Simulation summary

- tetragonal iron tin silicide Fe6SnSi (space group P4/mmm, tetragonal): GGA-PBEsol conventional cell volume (8 atoms) 94.01 Å³
- triclinic SnSi2GeO8 (space group P-1, triclinic): rigid-ion Morse (force field) volume of the unit cell 113.5 Å³, number of formula units Z 1, volume per atom 9.454 Å³